DFT results

DFT-r2SCAN run on As2NiSc2 (P63/mmc) finished: Re εr at 633 nm wavelength = 9.2, imaginary part of the dielectric function at 633 nm = 12